{"formula": "L12 MnZn3", "sg": "#221", "xc": "r2SCAN", "energy above the convex hull [meV/atom]": 0.0, "crystal binding energy relative to isolated atoms [eV/atom]": 2.01, "Fermi-level density of states [per eV per atom]": 0.37, "unrenormalised electronic heat capacity coefficient [mJ/(mol K²)]": 3.48, "D_calc [g cm⁻³]": 7.54}
{"formula": "Nb3CSe3", "sg": "#11", "xc": "r2SCAN", "energy above the convex hull [meV/atom]": 34, "crystal binding energy relative to isolated atoms [eV/atom]": 5.83, "Fermi-level density of states [per eV per atom]": 0.34, "unrenormalised electronic heat capacity coefficient [mJ/(mol K²)]": 5.60, "D_calc [g cm⁻³]": 6.94}
{"formula": "V4ZnC2P", "sg": "#187", "xc": "r2SCAN", "energy above the convex hull [meV/atom]": 59, "crystal binding energy relative to isolated atoms [eV/atom]": 5.45, "Fermi-level density of states [per eV per atom]": 0.40, "unrenormalised electronic heat capacity coefficient [mJ/(mol K²)]": 7.52, "D_calc [g cm⁻³]": 5.87}
{"formula": "ScIrIn5", "sg": "#123", "xc": "r2SCAN", "energy above the convex hull [meV/atom]": 0.0, "crystal binding energy relative to isolated atoms [eV/atom]": 3.70, "Fermi-level density of states [per eV per atom]": 0.32, "unrenormalised electronic heat capacity coefficient [mJ/(mol K²)]": 5.32, "D_calc [g cm⁻³]": 8.78, "heat of formation with spin-orbit effects included [eV/atom]": -0.391}
{"formula": "Y2AgAu", "sg": "#123", "xc": "r2SCAN", "energy above the convex hull [meV/atom]": 12, "crystal binding energy relative to isolated atoms [eV/atom]": 4.26, "Fermi-level density of states [per eV per atom]": 0.56, "unrenormalised electronic heat capacity coefficient [mJ/(mol K²)]": 5.32, "D_calc [g cm⁻³]": 8.58, "heat of formation with spin-orbit effects included [eV/atom]": -0.646}
{"formula": "LaYSbO2", "sg": "I4mm", "xc": "r2SCAN", "energy above the convex hull [meV/atom]": 44, "crystal binding energy relative to isolated atoms [eV/atom]": 6.20, "Fermi-level density of states [per eV per atom]": 0.15, "unrenormalised electronic heat capacity coefficient [mJ/(mol K²)]": 1.80, "D_calc [g cm⁻³]": 5.95, "heat of formation with spin-orbit effects included [eV/atom]": -2.947}
{"formula": "LiIrSb", "sg": "#129", "xc": "r2SCAN", "energy above the convex hull [meV/atom]": 0.0, "crystal binding energy relative to isolated atoms [eV/atom]": 4.23, "Fermi-level density of states [per eV per atom]": 0.46, "unrenormalised electronic heat capacity coefficient [mJ/(mol K²)]": 3.24, "D_calc [g cm⁻³]": 9.68, "heat of formation with spin-orbit effects included [eV/atom]": -0.461}
{"formula": "VNi2Ir", "sg": "#119", "xc": "r2SCAN", "energy above the convex hull [meV/atom]": 1, "crystal binding energy relative to isolated atoms [eV/atom]": 5.61, "Fermi-level density of states [per eV per atom]": 0.75, "unrenormalised electronic heat capacity coefficient [mJ/(mol K²)]": 7.04, "D_calc [g cm⁻³]": 12.5, "heat of formation with spin-orbit effects included [eV/atom]": -0.337}
{"formula": "Zr4CuC2S", "sg": "#187", "xc": "r2SCAN", "energy above the convex hull [meV/atom]": 94, "crystal binding energy relative to isolated atoms [eV/atom]": 6.60, "Fermi-level density of states [per eV per atom]": 0.55, "unrenormalised electronic heat capacity coefficient [mJ/(mol K²)]": 10.32, "D_calc [g cm⁻³]": 6.36}
{"formula": "LaRhGe", "sg": "P21/c", "xc": "r2SCAN", "energy above the convex hull [meV/atom]": 0.0, "crystal binding energy relative to isolated atoms [eV/atom]": 5.40, "Fermi-level density of states [per eV per atom]": 0.27, "unrenormalised electronic heat capacity coefficient [mJ/(mol K²)]": 1.92, "D_calc [g cm⁻³]": 7.95}
{"formula": "ZrCoZn11", "sg": "#12", "xc": "r2SCAN", "energy above the convex hull [meV/atom]": 42, "crystal binding energy relative to isolated atoms [eV/atom]": 2.19, "Fermi-level density of states [per eV per atom]": 0.32, "unrenormalised electronic heat capacity coefficient [mJ/(mol K²)]": 9.9, "D_calc [g cm⁻³]": 7.79}
{"formula": "CaCo2SiC", "sg": "Cmcm", "xc": "r2SCAN", "energy above the convex hull [meV/atom]": 57, "crystal binding energy relative to isolated atoms [eV/atom]": 5.05, "Fermi-level density of states [per eV per atom]": 0.44, "unrenormalised electronic heat capacity coefficient [mJ/(mol K²)]": 5.15, "D_calc [g cm⁻³]": 5.09}
{"formula": "Ba2Pt3AuSb4", "sg": "#115", "xc": "r2SCAN+rVV10", "energy above the convex hull [meV/atom]": 18, "crystal binding energy relative to isolated atoms [eV/atom]": 4.63, "Fermi-level density of states [per eV per atom]": 0.49, "unrenormalised electronic heat capacity coefficient [mJ/(mol K²)]": 11.4, "D_calc [g cm⁻³]": 10.5, "heat of formation with spin-orbit effects included [eV/atom]": -0.827}
{"formula": "NiCr5S8", "sg": "#2", "xc": "r2SCAN", "energy above the convex hull [meV/atom]": 13, "crystal binding energy relative to isolated atoms [eV/atom]": 4.22, "Fermi-level density of states [per eV per atom]": 0.21, "unrenormalised electronic heat capacity coefficient [mJ/(mol K²)]": 7.1, "D_calc [g cm⁻³]": 4.09}
{"formula": "Hf3Ga", "sg": "Cmcm", "xc": "r2SCAN", "energy above the convex hull [meV/atom]": 55, "crystal binding energy relative to isolated atoms [eV/atom]": 5.78, "Fermi-level density of states [per eV per atom]": 0.96, "unrenormalised electronic heat capacity coefficient [mJ/(mol K²)]": 9.04, "D_calc [g cm⁻³]": 12.26, "heat of formation with spin-orbit effects included [eV/atom]": -0.296}
{"formula": "Rb2Fe2US4", "sg": "#12", "xc": "r2SCAN", "energy above the convex hull [meV/atom]": 52, "crystal binding energy relative to isolated atoms [eV/atom]": 4.36, "Fermi-level density of states [per eV per atom]": 0.22, "unrenormalised electronic heat capacity coefficient [mJ/(mol K²)]": 4.68, "D_calc [g cm⁻³]": 5.07, "heat of formation with spin-orbit effects included [eV/atom]": -1.232}
{"formula": "Sc4TiCu5", "sg": "#123", "xc": "r2SCAN", "energy above the convex hull [meV/atom]": 24, "crystal binding energy relative to isolated atoms [eV/atom]": 4.25, "Fermi-level density of states [per eV per atom]": 0.63, "unrenormalised electronic heat capacity coefficient [mJ/(mol K²)]": 14.9, "D_calc [g cm⁻³]": 5.52}
{"formula": "YSc2", "sg": "#8", "xc": "r2SCAN", "energy above the convex hull [meV/atom]": 49, "crystal binding energy relative to isolated atoms [eV/atom]": 4.01, "Fermi-level density of states [per eV per atom]": 0.88, "unrenormalised electronic heat capacity coefficient [mJ/(mol K²)]": 6.21, "D_calc [g cm⁻³]": 3.56}
{"formula": "Mg2RhGa", "sg": "#194", "xc": "r2SCAN", "energy above the convex hull [meV/atom]": 11, "crystal binding energy relative to isolated atoms [eV/atom]": 3.42, "Fermi-level density of states [per eV per atom]": 0.57, "unrenormalised electronic heat capacity coefficient [mJ/(mol K²)]": 5.40, "D_calc [g cm⁻³]": 5.26}
{"formula": "Sr2Ag7Sn", "sg": "#115", "xc": "r2SCAN", "energy above the convex hull [meV/atom]": 100, "crystal binding energy relative to isolated atoms [eV/atom]": 2.88, "Fermi-level density of states [per eV per atom]": 0.37, "unrenormalised electronic heat capacity coefficient [mJ/(mol K²)]": 8.7, "D_calc [g cm⁻³]": 7.34, "heat of formation with spin-orbit effects included [eV/atom]": -0.181}
{"formula": "Ga3Al5", "sg": "#65", "xc": "r2SCAN", "energy above the convex hull [meV/atom]": 75, "crystal binding energy relative to isolated atoms [eV/atom]": 3.23, "Fermi-level density of states [per eV per atom]": 0.37, "unrenormalised electronic heat capacity coefficient [mJ/(mol K²)]": 6.96, "D_calc [g cm⁻³]": 4.37}
{"formula": "V2Rh5Ga", "sg": "#55", "xc": "r2SCAN", "energy above the convex hull [meV/atom]": 17, "crystal binding energy relative to isolated atoms [eV/atom]": 5.43, "Fermi-level density of states [per eV per atom]": 0.80, "unrenormalised electronic heat capacity coefficient [mJ/(mol K²)]": 15.12, "D_calc [g cm⁻³]": 10.51}
{"formula": "Y4RuRh", "sg": "I41/amd", "xc": "r2SCAN", "energy above the convex hull [meV/atom]": 93, "crystal binding energy relative to isolated atoms [eV/atom]": 5.12, "Fermi-level density of states [per eV per atom]": 0.59, "unrenormalised electronic heat capacity coefficient [mJ/(mol K²)]": 8.40, "D_calc [g cm⁻³]": 6.00}
{"formula": "Sr2PtCmO6", "sg": "P21/c", "xc": "r2SCAN", "energy above the convex hull [meV/atom]": 0.0, "crystal binding energy relative to isolated atoms [eV/atom]": 5.41, "Fermi-level density of states [per eV per atom]": 0.69, "unrenormalised electronic heat capacity coefficient [×10⁻⁴ k_B/K per atom]": 1.96, "D_calc [g cm⁻³]": 8.40, "total magnetic moment [μB per formula unit]": 6}
{"formula": "TaCrB2", "sg": "#38", "xc": "r2SCAN", "energy above the convex hull [meV/atom]": 80, "crystal binding energy relative to isolated atoms [eV/atom]": 6.53, "Fermi-level density of states [per eV per atom]": 0.52, "unrenormalised electronic heat capacity coefficient [mJ/(mol K²)]": 4.92, "D_calc [g cm⁻³]": 10.77, "heat of formation with spin-orbit effects included [eV/atom]": -0.575}
{"formula": "La4AuZn", "sg": "#62", "xc": "r2SCAN", "energy above the convex hull [meV/atom]": 41, "crystal binding energy relative to isolated atoms [eV/atom]": 3.83, "Fermi-level density of states [per eV per atom]": 0.99, "unrenormalised electronic heat capacity coefficient [mJ/(mol K²)]": 13.98, "D_calc [g cm⁻³]": 7.37, "heat of formation with spin-orbit effects included [eV/atom]": -0.409}
{"formula": "Y2Pd2Au", "sg": "#127", "xc": "r2SCAN", "energy above the convex hull [meV/atom]": 29, "crystal binding energy relative to isolated atoms [eV/atom]": 4.88, "Fermi-level density of states [per eV per atom]": 0.56, "unrenormalised electronic heat capacity coefficient [mJ/(mol K²)]": 6.65, "D_calc [g cm⁻³]": 9.26, "heat of formation with spin-orbit effects included [eV/atom]": -0.909}
{"formula": "La2Pd2Cu3", "sg": "#12", "xc": "r2SCAN", "energy above the convex hull [meV/atom]": 52, "crystal binding energy relative to isolated atoms [eV/atom]": 4.42, "Fermi-level density of states [per eV per atom]": 0.44, "unrenormalised electronic heat capacity coefficient [mJ/(mol K²)]": 7.28, "D_calc [g cm⁻³]": 8.03}
{"formula": "Mn2Pd5Sn", "sg": "#55", "xc": "r2SCAN", "energy above the convex hull [meV/atom]": 3, "crystal binding energy relative to isolated atoms [eV/atom]": 4.30, "Fermi-level density of states [per eV per atom]": 0.20, "unrenormalised electronic heat capacity coefficient [mJ/(mol K²)]": 3.84, "D_calc [g cm⁻³]": 10.14, "heat of formation with spin-orbit effects included [eV/atom]": -0.515}
{"formula": "ZrNbAg", "sg": "P4/nmm", "xc": "r2SCAN", "energy above the convex hull [meV/atom]": 8, "crystal binding energy relative to isolated atoms [eV/atom]": 5.07, "Fermi-level density of states [per eV per atom]": 0.83, "unrenormalised electronic heat capacity coefficient [mJ/(mol K²)]": 5.88, "D_calc [g cm⁻³]": 8.41}
{"formula": "Cs5Pb2S4", "sg": "#12", "xc": "r2SCAN+rVV10", "energy above the convex hull [meV/atom]": 77, "crystal binding energy relative to isolated atoms [eV/atom]": 3.07, "Fermi-level density of states [per eV per atom]": 0.06, "unrenormalised electronic heat capacity coefficient [mJ/(mol K²)]": 1.6, "D_calc [g cm⁻³]": 4.72, "heat of formation with spin-orbit effects included [eV/atom]": -1.016}
{"formula": "Fe5Ni6Rh", "sg": "#65", "xc": "r2SCAN", "energy above the convex hull [meV/atom]": 31, "crystal binding energy relative to isolated atoms [eV/atom]": 4.83, "Fermi-level density of states [per eV per atom]": 0.57, "unrenormalised electronic heat capacity coefficient [mJ/(mol K²)]": 16.2, "D_calc [g cm⁻³]": 8.89}